## Nb3 Si1 Te6 [Pnma]
r2SCAN+rVV10 results
work of adhesion to MgO(001) by r2SCAN+rVV10: 0.39 J/m²
energy of the interface with MgO(001) by r2SCAN+rVV10: 1.06 J/m²